Simulation summary

According to r²SCAN, the (111) surface of V4MoMn [P4/mmm] has a WF of 4.17 eV.
At the r²SCAN level, the (100) surface of Hf4N [Pm-3m] (ending in Hf2N over 2 Hf) shows a WF of 3.48 eV.
At the r²SCAN level, a (120)-oriented surface of Ga5MnV [Cmmm, #65] shows a WF of 4.38 eV.
According to r²SCAN, the (11-21) surface of ErRhSn [P-62m] (ending in 2 Rh over 2 Er) has a WF of 3.87 eV.
At the r²SCAN level, a (110)-oriented surface of Mo4N6Pt15Ti13 [Pm-3m, #221] shows a WF of 4.14 eV.
At the r²SCAN level, the (101) surface of CaPtSi3 [I4mm] (ending in Si over Si and Pt) shows a WF of 4.73 eV.
According to r²SCAN, a (100)-oriented surface of AuIn4PdSr2 [Amm2, #38] (top layer half a plane of In, then In and SrPd) has a WF of 4.23 eV.
At the r2SCAN+rVV10 level, a (11-22)-oriented surface of Sb3Sc3Zr2 [P6_3/mcm, #193] shows a WF of 3.61 eV.
At the r2SCAN+rVV10 level, a (11-22)-oriented surface of BeGeLu [P-6m2, #187] shows a WF of 3.98 eV.
At the r²SCAN level, a (001)-oriented surface of C2TaTi [P4/mmm, #123] (top layer TaC, then TiC) shows a WF of 3.51 eV.
According to r²SCAN, the (001) surface of LaPd6Bi [P4/mmm] (ending in 2 Pd over LaPd) has a WF of 4.77 eV.
According to r2SCAN+rVV10, a (100)-oriented surface of Sb3Se2 [C2/m, #12] has a WF of 4.68 eV.
At the r²SCAN level, the (20-1) surface of CuGeSiP3 [Cm] (ending in Ge over P) shows a WF of 5.11 eV.
At the r²SCAN level, the (102) surface of Ce3OsSi [Fmmm] shows a WF of 2.78 eV.
At the r²SCAN level, a (101)-oriented surface of Ba3Gd2O7 [I4/mmm, #139] (top layer half a plane of Ba, then O) shows a WF of 3.63 eV.
According to r²SCAN, the (001) surface of K2LiVSi2 [P-4m2] has a WF of 1.23 eV.
According to r²SCAN, a (10-10)-oriented surface of As2PdY2 [P6_3mc, #186] (14.7 Å film) has a WF of 3.58 eV.
According to r²SCAN, the (013) surface of CoSi [P21/c] (no spin) has a WF of 5.03 eV. When CoSi (P213) is measured, the work function is 4.87 eV (polycrystal).
According to r²SCAN, a (110)-oriented surface of AlFe [P4/mmm, #123] has a WF of 4.52 eV.
At the r²SCAN level, a (131)-oriented surface of CeMg2Rh [Cmcm, #63] shows a WF of 3.21 eV.
At the r²SCAN level, a (0001)-oriented surface of B3Ni7 [P6_3mc, #186] (top layer 3 Ni (out of 4 Ni), then 3 Ni) shows a WF of 4.44 eV.
According to r²SCAN, a (001)-oriented surface of Al2CuMg [Cmcm, #63] (top layer Al, then Al) has a WF of 4.27 eV.
According to r²SCAN, a (0001)-oriented surface of P4Ru6Zr [P-6m2, #187] (top layer Ru3P3, then ZrRu3P) has a WF of 4.83 eV.
At the r²SCAN level, the (110) surface of VFeAs2 [Pmc21] shows a WF of 5.09 eV.
According to r²SCAN, the (101) surface of ErNiGe [Pnma] (no spin) has a WF of 3.13 eV.
At the vdW-DF3-opt2 level, a sheet of Nb3Te2 [I4/mmm] (1 layer) shows a WF of 4.02 eV.
At the r2SCAN+rVV10 level, a (0001)-oriented surface of HgSeSn [P3m1, #156] (top layer half a plane of Hg, then Se) shows a WF of 5.37 eV.
At the r²SCAN level, a (0001)-oriented surface of B4CScTi2 [P6_3/mmc, #194] shows a WF of 3.28 eV.
According to r²SCAN, the (101) surface of Sc5ZrNi4 [P4/mmm] (ending in Ni over Sc and Ni) has a WF of 3.83 eV.
At the r²SCAN level, the (10-17) surface of Fe6Si [R-3m] (ending in Fe6Si over Fe6Si) shows a WF of 4.73 eV.
At the r²SCAN level, a (111)-oriented surface of CsCl-type IrTi (top layer half a plane of Ti, then Ir) shows a WF of 3.69 eV.
According to r2SCAN+rVV10, a (530)-oriented surface of kravtsovite (Ag2PdS) has a WF of 4.43 eV.